Computed values

Formula, Symmetry, Case, Method, Remark, Result
Mg2Cd3TeS4, "I-4m2, tetragonal", Fe replacing Mg, r2SCAN+rVV10 with HSE06 band edges, -, emission width at 300 K (electron capture at charge +1) 0.33 eV
La4PtN2Te2, "C2/m, monoclinic", -, r2SCAN+rVV10, -, energy above hull 65 meV/atom; cohesive energy 5.86 eV/atom; density 7.20 g/cm³; formation energy with spin-orbit coupling -1.654 eV/atom
Ta3Nb2Au, "P4/mmm, tetragonal", -, r2SCAN, -, colour CIELAB (L*) 78; colour CIELAB (a*) 4; colour CIELAB (b*) 2; colour CIELAB (C*) 5
HfMnGe, "I4/mmm, tetragonal", -, r2SCAN, -, absorption of a small sphere in water (400 to 700 nm) 13 μm²/μm³; absorption of a small sphere in water (700 to 1350 nm) 6.3 μm²/μm³
GdCuS2, "P21/c, monoclinic", -, r2SCAN, -, bulk modulus 84 GPa
Sr2AlSbS5, "Cmc21, orthorhombic", -, HSE06, -, calculated least direct gap 2.50 eV; calculated band gap with spin-orbit coupling 2.28 eV; calculated least direct gap with spin-orbit coupling 2.44 eV
Tl2ZnSnTe4, "I-42m, tetragonal", -, "MPB, on r2SCAN with the gap of HSE06", the shortest wavelength that was tried, shortest wavelength at which a waveguide's dispersion is anomalous 1375 nm
SrZn(OH)4·H2O, P-1, -, r2SCAN, -, highest phonon frequency 3801 cm-1; highest longitudinal phonon frequency at gamma 3801 cm-1; mean phonon frequency 928 cm-1; Debye temperature of the mean phonon frequency 1780 K; widest phonon gap 1180 cm-1; zero point energy 172.5 meV/atom
Hf4AlSi4 (11-2), "C2/m, monoclinic", "top layer Al, then Si", r2SCAN, -, work function 4.25 eV
Mg8RhAu2, "C2/m, monoclinic", -, r2SCAN, -, elastic constant (C11) 93.9 GPa; elastic constant (C12) 36.2 GPa; elastic constant (C13) 39.9 GPa; elastic constant (C22) 120 GPa; elastic constant (C23) 52.5 GPa; elastic constant (C33) 106 GPa
Hf3TiBi2As2, "P-6m2, hexagonal", -, vdW-DF-cx, -, density of states within about 0.4 eV of the Fermi level 0.380 states/eV per atom
Ca2BiSbO6, "R-3, rhombohedral", -, r2SCAN shifted to the HSE06 gap + spin-orbit coupling, -, refractive index at long wavelengths 2.12; electronic permittivity 4.48; refractive index at 589 nm 2.20; birefringence at long wavelengths 0.091; birefringence at 589 nm 0.102; Abbe number 16
KAlSi3O8, "P-1, triclinic", -, r2SCAN, -, hole mass (at 5° from [111]) 2.5 m_e; hole mass (at 13° from [1−1−1]) 16 m_e
vertical HfSeS/ZrSeS heterostructure of monolayers, -, -, HSE06 with r2SCAN's spin-orbit shift, -, calculated lower sheet's gap 1.376 eV; calculated upper sheet's gap 1.411 eV
Na2Ca3Si6O16, "P-1, triclinic", "vacant O site, Wyckoff site 2i, x = 0.28, y = 1.0, z = 0.98", DD-RSH-CAM, further charges may be stable, transition level above valence band (+2/0) 5.05 eV; transition level below conduction band (+2/0) 3.74 eV
BiZrO4, "P-1, triclinic", -, HSE06, -, calculated band gap 2.51 eV